* ScNb2Pt9 (P4/mmm): r²SCAN absorption cross section per unit volume of a small sphere in water from 400 to 700 nm 6.5 μm²/μm³, absorption cross section per unit volume of a small sphere in water from 700 to 1350 nm 2.7 μm²/μm³
* WIrZn (P4/nmm): r²SCAN absorption cross section per unit volume of a small sphere in water from 400 to 700 nm 8.6 μm²/μm³, absorption cross section per unit volume of a small sphere in water from 700 to 1350 nm 4.2 μm²/μm³
* Sr$_{3}$Zn$_{3}$Si$_{2}$ (Cmcm): r²SCAN absorption cross section per unit volume of a small sphere in water from 400 to 700 nm 21 μm²/μm³, absorption cross section per unit volume of a small sphere in water from 700 to 1350 nm 6.1 μm²/μm³
* Er$_{2}$RuIn (P4/mmm): r²SCAN absorption cross section per unit volume of a small sphere in water from 400 to 700 nm 14 μm²/μm³, absorption cross section per unit volume of a small sphere in water from 700 to 1350 nm 5.7 μm²/μm³
* TiPdCu$_{4}$ (F$\bar{4}$3m): r²SCAN absorption cross section per unit volume of a small sphere in water from 400 to 700 nm 11 μm²/μm³, absorption cross section per unit volume of a small sphere in water from 700 to 1350 nm 5.2 μm²/μm³
* PrVGe3 (P63/mmc): r²SCAN absorption cross section per unit volume of a small sphere in water from 400 to 700 nm 8.0 μm²/μm³, absorption cross section per unit volume of a small sphere in water from 700 to 1350 nm 2.4 μm²/μm³
* Ca$_{2}$MgNi$_{3}$As$_{4}$ (P$\bar{4}$m2): r²SCAN absorption cross section per unit volume of a small sphere in water from 400 to 700 nm 18 μm²/μm³, absorption cross section per unit volume of a small sphere in water from 700 to 1350 nm 11 μm²/μm³
* Hg$_{2}$GaBr (P2$_{1}$/m): r2SCAN+rVV10 absorption cross section per unit volume of a small sphere in water from 400 to 700 nm 12 μm²/μm³, absorption cross section per unit volume of a small sphere in water from 700 to 1350 nm 4.5 μm²/μm³
* TiW$_{3}$N$_{4}$ (Pm$\bar{3}$m): r²SCAN absorption cross section per unit volume of a small sphere in water from 400 to 700 nm 9.0 μm²/μm³, absorption cross section per unit volume of a small sphere in water from 700 to 1350 nm 0.77 μm²/μm³
* HfTi2Zn3 (P-3m1): r²SCAN absorption cross section per unit volume of a small sphere in water from 400 to 700 nm 15 μm²/μm³, absorption cross section per unit volume of a small sphere in water from 700 to 1350 nm 4.3 μm²/μm³
* TiPd2Zn (Fm-3m): r²SCAN absorption cross section per unit volume of a small sphere in water from 400 to 700 nm 16 μm²/μm³, absorption cross section per unit volume of a small sphere in water from 700 to 1350 nm 7.0 μm²/μm³
* MgPt$_{6}$Al$_{8}$ (R$\bar{3}$): r²SCAN absorption cross section per unit volume of a small sphere in water from 400 to 700 nm 18 μm²/μm³, absorption cross section per unit volume of a small sphere in water from 700 to 1350 nm 8.4 μm²/μm³
* Ba$_{6}$Mg$_{5}$Ag (Cmmm): r²SCAN absorption cross section per unit volume of a small sphere in water from 400 to 700 nm 27 μm²/μm³, absorption cross section per unit volume of a small sphere in water from 700 to 1350 nm 12 μm²/μm³
* La$_{6}$CoIn (C2/m): r²SCAN absorption cross section per unit volume of a small sphere in water from 400 to 700 nm 18 μm²/μm³, absorption cross section per unit volume of a small sphere in water from 700 to 1350 nm 4.6 μm²/μm³
* LaRuIrGa$_{2}$ (I$\bar{4}$m2): r²SCAN absorption cross section per unit volume of a small sphere in water from 400 to 700 nm 17 μm²/μm³, absorption cross section per unit volume of a small sphere in water from 700 to 1350 nm 4.8 μm²/μm³
* IrPt$_{3}$Zn$_{4}$ (P4/mmm): r²SCAN absorption cross section per unit volume of a small sphere in water from 400 to 700 nm 20 μm²/μm³, absorption cross section per unit volume of a small sphere in water from 700 to 1350 nm 5.2 μm²/μm³
* Pd$_{3}$CuAl (Cmcm): r²SCAN absorption cross section per unit volume of a small sphere in water from 400 to 700 nm 22 μm²/μm³, absorption cross section per unit volume of a small sphere in water from 700 to 1350 nm 4.8 μm²/μm³
* Sn$_{4}$SbTeSe$_{2}$ (P2/m): r2SCAN+rVV10 absorption cross section per unit volume of a small sphere in water from 400 to 700 nm 8.7 μm²/μm³, absorption cross section per unit volume of a small sphere in water from 700 to 1350 nm 1.7 μm²/μm³
* Zr$_{6}$In$_{2}$C (P4/mmm): r²SCAN absorption cross section per unit volume of a small sphere in water from 400 to 700 nm 12 μm²/μm³, absorption cross section per unit volume of a small sphere in water from 700 to 1350 nm 5.7 μm²/μm³
* Ba2MgZn3In4 (P-4m2): r²SCAN absorption cross section per unit volume of a small sphere in water from 400 to 700 nm 16 μm²/μm³, absorption cross section per unit volume of a small sphere in water from 700 to 1350 nm 7.1 μm²/μm³
* Ca$_{2}$Ag$_{3}$GaSn$_{4}$ (P$\bar{4}$m2): r²SCAN absorption cross section per unit volume of a small sphere in water from 400 to 700 nm 14 μm²/μm³, absorption cross section per unit volume of a small sphere in water from 700 to 1350 nm 5.5 μm²/μm³
* tetragonal YC2 (I4/mmm): r²SCAN absorption cross section per unit volume of a small sphere in water from 400 to 700 nm 81 μm²/μm³, absorption cross section per unit volume of a small sphere in water from 700 to 1350 nm 1.3 μm²/μm³
* AgAuP4 (Cmmm): r²SCAN absorption cross section per unit volume of a small sphere in water from 400 to 700 nm 18 μm²/μm³, absorption cross section per unit volume of a small sphere in water from 700 to 1350 nm 6.8 μm²/μm³
* YCu$_{2}$Au$_{4}$Al (R$\bar{3}$m): r²SCAN absorption cross section per unit volume of a small sphere in water from 400 to 700 nm 22 μm²/μm³, absorption cross section per unit volume of a small sphere in water from 700 to 1350 nm 2.9 μm²/μm³
* Ta$_{3}$Mo$_{3}$N$_{4}$ (P4mm): r²SCAN absorption cross section per unit volume of a small sphere in water from 400 to 700 nm 14 μm²/μm³, absorption cross section per unit volume of a small sphere in water from 700 to 1350 nm 4.6 μm²/μm³
* SrPd3Be2 (P6/mmm): r²SCAN absorption cross section per unit volume of a small sphere in water from 400 to 700 nm 21 μm²/μm³, absorption cross section per unit volume of a small sphere in water from 700 to 1350 nm 4.0 μm²/μm³
* MgPd$_{5}$Si$_{2}$ (Immm): r²SCAN absorption cross section per unit volume of a small sphere in water from 400 to 700 nm 19 μm²/μm³, absorption cross section per unit volume of a small sphere in water from 700 to 1350 nm 4.7 μm²/μm³
* NiRhAs (P4/nmm): r²SCAN absorption cross section per unit volume of a small sphere in water from 400 to 700 nm 12 μm²/μm³, absorption cross section per unit volume of a small sphere in water from 700 to 1350 nm 3.9 μm²/μm³
* ZrNiIrIn (F-43m): r²SCAN absorption cross section per unit volume of a small sphere in water from 400 to 700 nm 10 μm²/μm³, absorption cross section per unit volume of a small sphere in water from 700 to 1350 nm 6.5 μm²/μm³
* Sr$_{2}$PtGa$_{2}$ (C2/m): r²SCAN absorption cross section per unit volume of a small sphere in water from 400 to 700 nm 34 μm²/μm³, absorption cross section per unit volume of a small sphere in water from 700 to 1350 nm 6.0 μm²/μm³
* Sr$_{2}$IrGa$_{6}$ (P$\bar{3}$m1): r²SCAN absorption cross section per unit volume of a small sphere in water from 400 to 700 nm 18 μm²/μm³, absorption cross section per unit volume of a small sphere in water from 700 to 1350 nm 3.4 μm²/μm³
* SrAu$_{10}$Bi (Pmmm): r²SCAN absorption cross section per unit volume of a small sphere in water from 400 to 700 nm 22 μm²/μm³, absorption cross section per unit volume of a small sphere in water from 700 to 1350 nm 4.4 μm²/μm³